Within r2SCAN meta-GGA, tetragonal intermetallic LuMnAl (P4/nmm) is found to have a cell volume of 121.7 Å³ and a number of formula units Z of 2.
Within r2SCAN meta-GGA, tetragonal intermetallic ZrTiAgCu (P4mm) is found to have a unit-cell volume (4 atoms) of 68.36 Å³.